First-principles data

According to BEEF-vdW, KSb5S8 [Pc] has a computed smallest direct gap of 1.72 eV. Experiment gives it an optical gap of 1.82 eV (crystalline).